Simulation summary

Compound & Space group & Case & Functional & Remark & Result \\
\hline
tetragonal Nb4CrRu3 & #123 & - & r2SCAN meta-GGA & - & colour CIELAB (L*) 81; colour CIELAB (a*) 1; colour CIELAB (b*) 1; colour CIELAB (C*) 2 \\
orthorhombic LiCd2CrF8 & #65 & - & r2SCAN+U & - & electron density of states mass 1.3 m_e; effective density of conduction states at 300 K 3.6e+19 per cm³; distance to the next conduction band of its spin 0.49 eV; distance to the conduction bottom of the other spin 0.23 eV; hole mass 12 m_e; hole density of states mass 7.1 m_e \\
SrZn2AsN & Cmcm & - & r2SCAN meta-GGA & without LO-TO splitting & highest zone-center phonon 731 cm⁻¹ \\
orthorhombic Mn3CoB2 & #42 & - & DFT (PBEsol) & - & magnetic moment 0.4 μB per atom \\
orthorhombic Na2MgCl4 & #55 & - & HSE06 hybrid DFT & - & calculated least direct gap 6.41 eV; calculated band gap with spin-orbit coupling 6.39 eV \\
C10H24N2NiO6 & C2 & - & HSE06 hybrid DFT & - & calculated band gap 5.6 eV \\
tetragonal In2SeS2 & #109 & - & r2SCAN+rVV10 and r2SCAN & - & strongest Raman line 211 cm-1; strongest Raman line percent of area 53; strongest Raman line efficiency 1100 ×10⁻⁹ per cm per sr; total Raman efficiency 2100 ×10⁻⁹ per cm per sr; mean electronic permittivity 4.79 \\
trigonal ZrAg5O3 & #157 & - & SevenNet-0 (machine-learned potential) & - & bulk modulus 76 GPa \\
orthorhombic Ca2Al & #62 & - & r2SCAN meta-GGA & - & width of hyperbolic range 0.00 eV; mean interband ε2 from 800 to 2500 nm 33 \\
TiNbSb & I4/mmm & - & r2SCAN meta-GGA & - & bulk modulus 111 GPa \\
monoclinic LaYNBr3 & #12 & - & r2SCAN+rVV10 & - & formation energy -2.2 eV per atom \\
monoclinic ordered In0.5Al0.5Te & #12 & - & DFT (PBEsol) & without LO-TO splitting & highest zone-center phonon 350 cm⁻¹ \\
amorphous Ta73Ti19Zr8 oxide & - & - & r2SCAN meta-GGA & a learned potential made the glass & static dielectric constant 20.132 \\
orthorhombic Ti3Nb3Si2 & #25 & (1+1) SL & DFT (PBEsol) & - & density of states within about 0.4 eV of the Fermi level 0.882 states/eV per atom \\
TaMoS3Se & P-3m1 & neutral S vacancy (site 1 of 3), 36-atom cell & r2SCAN+SOC & - & density of states within about 0.4 eV of the Fermi level 0.393 states/eV per atom \\
tetragonal Mg4MnPt15 & #123 & - & r2SCAN meta-GGA & - & nearest neighbours (Mn–Pt) 2.76 Å; nearest neighbours (Pt–Pt) 2.76 Å; nearest neighbours (Mg–Pt) 2.77 Å \\